Simulation summary

Sr3Fe2O5 (space group Immm) by r2SCAN (remark: other calculations of this phase find no net moment) => total magnetic moment 7.43 μB per formula unit
Mo3N4 (space group P63mc) by r2SCAN => total magnetic moment per formula unit 0.00 μB
Cu2Sb-type MnAlGe (space group P4/nmm) by TASK => net magnetic moment 2.97 μB per formula unit
LiHgZr2Te4 (space group P-3m1) by r2SCAN => magnetic moment per formula unit 0.00 μB
CuV2S4 (space group Fd-3m) by PBEsol (remark: in its own antiferromagnetic order) => total magnetic moment 0.00 μB/formula unit
Li4Sr4Sb3As (space group P63/mmc) by r2SCAN => total magnetic moment 0.00 μB per formula unit
Mn4Co2SiGe (space group P-4m2) by LDA => magnetic moment 5.97 μB/formula unit
KY5S8 (space group C2/m) by HSE06 => magnetic moment per formula unit 0.00 μB
Ru2MnSn (space group Fm-3m) by r2SCAN => net moment 0.00 μB/formula unit
TlCo(SO4)2 (space group C2/m) by r²SCAN+U => total magnetic moment 0.00 μB per formula unit
(NO2)7Pd(NO)(PF6)8 (space group Pm) by HSE06+D3 => net magnetic moment 0.00 μB/formula unit
CuGaSe2 (space group P-4m2) by HSE06 => net magnetic moment 0.00 μB per formula unit